Computed values

r2SCAN+rVV10 predicts that AgSe₆I₂ (P1̄) has a field gradient Vzz (Ag) of -1.23 ×10²¹ V/m², a field gradient's asymmetry (Ag) of 0.61, a field gradient Vzz (I) of 31.8 ×10²¹ V/m², a field gradient's asymmetry (I) of 0.28, a quadrupole coupling size (I) of 529 MHz and a highest NQR line (I) of 156 MHz.
r²SCAN predicts that NbNi₇Pt₄ (P1̄) has a site moments (Nb) of -0.14 μB.